First-principles data

DFT-r2SCAN run on ST12 germanium finished: cell volume = 250.4 Å³, number of atoms in the cell = 12
DFT-r2SCAN run on monoclinic SrCa2RhO6 in P21/c finished: cell volume = 270.8 Å³, number of atoms in the cell = 20, volume per atom = 13.54 Å³